Calculated properties

- Mg₂Zr₅O₁₂ in P1̄: a symmetry test for polarity (on r²SCAN's structure) ideal switching field 0 MV/cm